Simulation summary

1. La3NiCu3 (space group P-1), Ag substituting for Cu (next to 2 Cu), 1 in 12: PBEsol density of states N(E) averaged over approximately EF ± 0.4 eV 0.764 states/eV per atom
2. cubic AlCdPd2 (space group Fm-3m, cubic): optB86b-vdW density of states N(E) averaged over approximately EF ± 0.4 eV 0.373 states/eV per atom
3. Al3Co4Si4 (space group I-43m): MS-B86bl density of states N(E) averaged over approximately EF ± 0.4 eV 0.382 states/eV per atom
4. tetragonal BCRhY (space group P4/nmm, tetragonal), neutral native rhodium interstitial (Rh_i), 32-atom simulation cell: HSE06 density of states N(E) averaged over approximately EF ± 0.4 eV 0.332 states/eV per atom
5. tetragonal Cu3NiTi12 (space group I4/mmm, tetragonal): HSE06 density of states N(E) averaged over approximately EF ± 0.4 eV 0.692 states/eV per atom
6. Ta2W5MoN8 (space group P1), C substituting for N (site 8 of 8), 1 in 16: r2SCAN+SOC (remark: doubtful: the cells may differ in a second way, such as a distortion that only some of them made, so their differences needn't come from the stated change) density of states N(E) averaged over approximately EF ± 0.4 eV 0.405 states/eV per atom
7. Zr4NbNi5Sn5 (space group R3m): BEEF-vdW density of states N(E) averaged over approximately EF ± 0.4 eV 0.327 states/eV per atom
8. SrCdCu4O6 (space group Pmm2), +2.4% biaxial strain in the (001) plane: HSE06 density of states N(E) averaged over approximately EF ± 0.4 eV 0.226 states/eV per atom, strain energy 10.46 meV atom⁻¹, mean in-plane stress σ∥ (positive = tensile) 5.531 GPa
9. Sc4FeRh3 (space group I4/mmm): LDA density of states N(E) averaged over approximately EF ± 0.4 eV 0.567 states/eV per atom
10. tetragonal LaMgSn2 (space group I-42m, tetragonal), strontium dopant on a lanthanum site (Sr_La) (12-fold site), sublattice concentration 1/8: r2SCAN+SOC density of states N(E) averaged over approximately EF ± 0.4 eV 0.319 states/eV per atom
11. tetragonal Al5Co (space group I4/mcm, tetragonal), neutral native cobalt interstitial (Co_i), 24-atom simulation cell: HLE17 density of states N(E) averaged over approximately EF ± 0.4 eV 0.346 states/eV per atom
12. AgGeSiP3 (space group P1): optPBE-vdW density of states N(E) averaged over approximately EF ± 0.4 eV 0.148 states/eV per atom
13. tetragonal Ni2PtRu (space group P4/mmm, tetragonal): PBEsol density of states N(E) averaged over approximately EF ± 0.4 eV 1.293 states/eV per atom
14. inverse perovskite AlCSc3: LDA (remark: doubtful: the average over energy may be far from the value at the Fermi level itself, and can even change the other way) density of states N(E) averaged over approximately EF ± 0.4 eV 0.486 states/eV per atom
15. InSnBi (space group P3m1): r2SCAN density of states N(E) averaged over approximately EF ± 0.4 eV 0.511 states/eV per atom
16. tetragonal Ir7Mn (space group I4/mmm, tetragonal), neutral iridium vacancy (V_Ir) (site 3 of 3), 32-atom simulation cell: r2SCAN density of states N(E) averaged over approximately EF ± 0.4 eV 0.888 states/eV per atom, total spin moment ms of the cell 0.000 Bohr magnetons, max. atomic spin moment ms 3.790 Bohr magnetons
17. TiSeTe (space group F-43m), on the lattice of HfSeTe: r2SCAN density of states N(E) averaged over approximately EF ± 0.4 eV 0.481 states/eV per atom
18. cubic AgAl7 (space group Fm-3m, cubic): mBEEF density of states N(E) averaged over approximately EF ± 0.4 eV 0.331 states/eV per atom
19. orthorhombic Al2NiSr (space group Cmcm, orthorhombic), thallium dopant on an aluminum site (Tl_Al), sublattice concentration 1/16: r2SCAN density of states N(E) averaged over approximately EF ± 0.4 eV 0.482 states/eV per atom
20. tetragonal InRh2V2 (space group I4/mmm, tetragonal): HSE06 (remark: doubtful: the average over energy may be far from the value at the Fermi level itself, and can even change the other way) density of states N(E) averaged over approximately EF ± 0.4 eV 0.456 states/eV per atom
21. orthorhombic Al6TaV (space group Cmmm, orthorhombic): vdW-DF-cx density of states N(E) averaged over approximately EF ± 0.4 eV 0.239 states/eV per atom
22. orthorhombic CaCu2O3 (space group Pmmn, orthorhombic): vdW-DF3-opt1 density of states N(E) averaged over approximately EF ± 0.4 eV 0.283 states/eV per atom
23. triclinic Au2H8Sn (space group P-1, triclinic), -1.6% uniaxial strain parallel to [100]: r2SCAN+D3(BJ) (remark: doubtful: the average over energy may be far from the value at the Fermi level itself, and can even change the other way) density of states N(E) averaged over approximately EF ± 0.4 eV 0.035 states/eV per atom
24. orthorhombic Ge4MoV (space group Cmmm, orthorhombic), 1/1 SL: HSE06 density of states N(E) averaged over approximately EF ± 0.4 eV 0.309 states/eV per atom